DFT results

When vanadium(III) sulphate in P21/c, No. 14 is calculated with r2SCAN+U, the phonon mean free path at 50% cumulative lattice thermal conductivity at 300 K (BTE, r2SCAN+U) is 27.7 nm and the 4-phonon to total scattering rate ratio τ_4ph⁻¹/τ_tot⁻¹ for heat-carrying modes (phonon BTE, r2SCAN+U, 300 K) is 30.0 %.

When Co2As2O5 in P-1 is calculated with r2SCAN+U, the phonon mean free path at 50% cumulative lattice thermal conductivity at 300 K (BTE, r2SCAN+U) is 38.5 nm and the 4-phonon to total scattering rate ratio τ_4ph⁻¹/τ_tot⁻¹ for heat-carrying modes (phonon BTE, r2SCAN+U, 300 K) is 14.8 %.

We ran r2SCAN+U on Na4CuO3 in Cc, No. 9 and found that its phonon mean free path at 50% cumulative lattice thermal conductivity at 300 K (BTE, r2SCAN+U) is 1.6 nm and its 4-phonon to total scattering rate ratio τ_4ph⁻¹/τ_tot⁻¹ for heat-carrying modes (phonon BTE, r2SCAN+U, 300 K) is 26.0 %.

We ran r2SCAN+U on Na2Cu5Si4O14 in P-1, No. 2 and found that its phonon mean free path at 50% cumulative lattice thermal conductivity at 300 K (BTE, r2SCAN+U) is 41.9 nm, its 4-phonon to total scattering rate ratio τ_4ph⁻¹/τ_tot⁻¹ for heat-carrying modes (phonon BTE, r2SCAN+U, 300 K) is 11.9 % and its ratio of polycrystalline (50 nm grains) to single-crystal lattice thermal conductivity at 300 K in r2SCAN+U is 57.6 %.